Simulation summary

Y5Mg4Au in P4/mmm, #123
functional: r²SCAN
volume of the conventional unit cell: 266.1 Å³
number of atoms in the cell: 10

silicon ditelluride in I-42d, #122
functional: revPBE
cell volume V: 452.6 Å³
number of formula units Z: 4

K3TaTe4 in I-43m, #217
functional: r2SCAN+rVV10
unit cell volume (16 atoms): 605.3 Å³
volume per atom: 37.83 Å³

CdP2H in P2/c
functional: r²SCAN
unit cell volume: 330.4 Å³
number of formula units Z: 4
volume per atom: 20.65 Å³

Ti4Cd2N in Fd-3m, #227
functional: r²SCAN
conventional cell volume (112 atoms): 1739 Å³
volume per atom: 15.53 Å³

Ga2BC2 in I4/mmm
functional: GGA-PBEsol
volume of the unit cell (10 atoms): 108.0 Å³
volume per atom: 10.80 Å³

SnPbGeSi3N8 in Pm, #6
functional: PET-MAD-S 1.6 (machine-learned potential)
cell volume V: 176.9 Å³
number of formula units Z: 1

VSi(PO4)2 in Pccn, #56
functional: r2SCAN+U
cell volume: 654.7 Å³
number of atoms in the cell: 48

CuInSnS4 in I-4, #82
functional: r²SCAN
volume of the unit cell (14 atoms): 332.5 Å³

VO[BO2F(OH)] in P-1, #2
functional: r2SCAN+U+rVV10
conventional cell volume (Z = 4): 366.7 Å³

ReFeRhGe in F-43m
functional: r²SCAN
remark: doubtful
cell volume V (16 atoms): 219.9 Å³

BaSn2 in P-3m1, #164
functional: r²SCAN
volume of the conventional unit cell: 107.8 Å³
number of formula units Z: 1

FeIr2 in I41/amd, #141
functional: r²SCAN
unit cell volume (24 atoms): 327.8 Å³

TaZn2 in Cmmm, #65
functional: GGA-PBEsol
unit cell volume (Z = 4): 179.9 Å³

AlB2N3 in C2/m, #12
functional: vdW-DF
volume of the conventional unit cell: 264.4 Å³
number of formula units Z: 4
volume per atom: 11.02 Å³

Hf4AgZnAl4Ga2 in P-1, #2
functional: GGA-PBEsol
unit cell volume (Z = 1): 201.5 Å³